Compound; Space group; Method; Absolute value of eQV_zz/h at the copper nucleus [MHz]; Highest Cu NQR frequency [MHz]
ordered Cs0.5K1.5CuP; Pm, No. 6; r2SCAN+rVV10; 55.9; 28.0